Computed values

## zircon-type HfSiO4, vacancy–H defect pair (Vac_Si–H_i)
HSE06 results
remark: the host may rearrange around v_Si–H_i(0)
metastable transition level above valence band (0/-1): 2.91 eV
metastable transition level below conduction band (0/-1): 4.33 eV